DFT results

Within HSE06, TeS3 (space group R-3c) is found to have a calculated E_g of 0.00 eV. Experimentally, BeTe (zinc blende, F-43m) at ambient pressure has a band gap of 2.8 eV (300 K, indirect, optical reflection). zinc-blende BeTe (6 GPa) was studied in HSE06, where its calculated E_g equals 2.38 eV.